Computed values

Task: estimate the r²SCAN+rVV10 result for the (001) surface of La8SnBi5 (I-4) (ending in half a plane of Sn over 2 La).
Answer: work function 3.10 eV

Q: What does HSE06 + spin-orbit coupling give for Ruddlesden–Popper Cs$_2$SnI$_2$Cl$_2$ (I4/mmm, No. 139)?
A: The σ$_{aa}$/τ at zero doping and T = 900 K is 0.00013 ×10¹⁸ per Ω m s.

Task: estimate the GGA-PBEsol result for AgCuAl$_2$Te$_4$ (I-4, No. 82) ((100) plane strained biaxially by +2%).
Answer: frequency of the lowest Γ-point optical mode (negative values denote imaginary frequencies) 44.91 cm-1

Task: estimate the r2SCAN meta-GGA result for SrMgNi$_2$In$_4$ (Amm2, No. 38).
Answer: resistivity–mean free path product along the worst axis 21.9 ×10⁻¹⁶ Ω m²

Task: estimate the r2SCAN meta-GGA result for α-Y.
Answer: vibrational free energy at 50 K 20 meV atom⁻¹, vibrational free energy at 100 K 14 meV atom⁻¹, vibrational free energy at 200 K -13 meV atom⁻¹, vibrational free energy at 298 K -51 meV atom⁻¹, vibrational free energy at 600 K -213 meV atom⁻¹ and vibrational free energy at 1000 K -487 meV atom⁻¹

Task: estimate the GGA-PBEsol result for Ca$_3$Ag$_6$In$_5$ (Immm, No. 71).
Answer: ω$_{log}$ 6.6 meV, London penetration depth λ$_L$ in the clean limit 56 nm, clean-limit coherence length 1043 nm and λ$_{ep}$⟨(ħω)²⟩ 53 meV²

Q: What does r2SCAN meta-GGA give for Cu$_3$Ti$_2$Nb$_2$O$_{12}$ (C2/m, No. 12)?
A: The conduction-band effective mass is 1.60 m_e.

Task: estimate the r2SCAN meta-GGA result for PdPtAl$_3$ (P3m1, No. 156).
Answer: bulk modulus K 154 GPa

Q: What does r²SCAN+rVV10 give for MnSnS3 (Pnma) (at 300 K) (remark: metallic, and in good metals electrons carry most of the heat; the lattice part leaves out scattering by electrons, so may be too high)?
A: The phonon thermal conductivity in the a direction inside one 100 nm grain is 0.67 W/(m·K), the intragrain lattice thermal conductivity along b for a grain size of 100 nm is 3.6 W/(m·K) and the grain-interior phonon thermal conductivity parallel to c at 100 nm grain size is 0.40 W/(m·K).

Q: What does r²SCAN+U give for Ti3V2W(PO4)6 (R3)?
A: The Ti 3d electron count per atom (filled states) is 2.0, the occupied Ti 3d band centre relative to the VBM is -5.48 eV, the V 3d electron count per atom (filled states) is 3.4, the occupied V 3d band centre relative to the VBM is -1.02 eV, the W 5d electron count per atom (filled states) is 3.9 and the occupied W 5d band centre relative to the VBM is -2.99 eV.

Q: What does r2SCAN meta-GGA give for α-BiB3O6 (C2)?
A: The elastic stiffness constant C$_{44}$ is 14.3 GPa, the elastic stiffness constant C$_{55}$ is 79.8 GPa, the elastic stiffness constant C$_{66}$ is 72.7 GPa, the elastic stiffness constant C$_{15}$ is -61.1 GPa, the elastic stiffness constant C$_{25}$ is 9.6 GPa and the elastic stiffness constant C$_{35}$ is -59.6 GPa.

Q: What does r²SCAN+rVV10 give for C$_9$H$_9$Br$_3$N$_2$O$_3$ (P-1, No. 2)?
A: The hole effective mass at 4° from the normal to the bc plane is 2.2 m_e, the hole effective mass at 14° from the c axis is 9.4 m_e and the hole effective mass at 15° from the normal to the ac plane is 18 m_e.

Q: What does the study of a defect (r²SCAN+rVV10, against HSE06's band edges) give for an interstitial H atom ($\mathrm{H_{i}}$) in Hg$_2$Be$_2$AuAlTe$_6$ (C2, No. 5)?
A: The ΔE$_f$ of the defect at midgap under optimal growth conditions for its formation is 1.78 eV.

Task: estimate the r2SCAN meta-GGA result for V$_4$Si$_2$C (Pbam, No. 55).
Answer: imaginary dielectric function ε$_2$ (interband only) at 3 eV 14 and imaginary dielectric function ε$_2$ (interband only) at 5 eV 11

Q: What does r²SCAN+rVV10 give for Ba2GaSbN (P21/m)?
A: The Ba-5d N(E$_F$) per eV per Ba atom is 0.50, the Ga-4s N(E$_F$) per eV per Ga atom is 0.065, the Ga-4p N(E$_F$) per eV per Ga atom is 0.35, the Sb-5s N(E$_F$) per eV per Sb atom is 0.026, the Sb-5p N(E$_F$) per eV per Sb atom is 0.24 and the N-2p N(E$_F$) per eV per N atom is 0.15.

Q: What does r2SCAN meta-GGA give for SrCa$_2$Ga$_4$ (Immm, No. 71)?
A: The frequency of the lowest Γ-point optical mode (negative values denote imaginary frequencies) is 70.53 cm-1.